Computed values

1. Si₂CGe (#26), -1% (100) biaxial strain: GFN1-xTB (tight binding) energy relative to the unstrained cell 2.697 meV/atom, mean in-plane stress, positive in tension -2.689 GPa
2. CaLa4Bi5 (Immm): r2SCAN+rVV10 energy of formation -1.2 eV/atom
3. VCo₂Si₂ (#139): r²SCAN density 6.167 g/cm³, mean distance to the nearest neighbour 2.299 Å, lattice constant a 3.541 Å, lattice constant c 9.664 Å, mean distance from the V site to its 16 nearest neighbours 2.871 Å
4. SrCrO₅As (#15): r2SCAN+U mean Bader basin volume (Sr) 16.1 Å³, mean Bader basin volume (Cr) 8.0 Å³, mean Bader basin volume (As) 7.6 Å³, mean Bader basin volume (O) 13.9 Å³
5. C₇H₁₂AgN₅S₃ (#2): r2SCAN+rVV10 shifted to the HSE06 gap refractive index at long wavelengths 1.90, electronic permittivity 3.62, refractive index at 589 nm 1.95, birefringence at long wavelengths 0.178, birefringence at 589 nm 0.200, Abbe number 25
6. FeCaBaF₇(1 2 1̄) slab (#14): r2SCAN+U surface energy 0.5 J/m2
7. Zr₃GeO₈ (#121), hole carriers: r2SCAN + SOC Seebeck coefficient at 900 K (doping 1e+18 per cm³) 855 μV/K, Seebeck coefficient at 900 K (doping 1e+19 per cm³) 657 μV/K, Seebeck coefficient at 900 K (doping 1e+20 per cm³) 459 μV/K, Seebeck coefficient at 900 K (doping 1e+21 per cm³) 262 μV/K
8. ZnBeGe₂As₄ (#82): r²SCAN electron mass (in the ab plane) 0.22 m_e, electron mass (along c) 0.30 m_e